Simulation summary

At the r2SCAN with HSE06 band edges level, a V_La center in InLaS3 in Pnma, no. 62 (Δμ at the growth limit of lowest defect ΔHf) (remark: further charges may be stable) shows a formation energy with the Fermi level at midgap of 0.93 eV.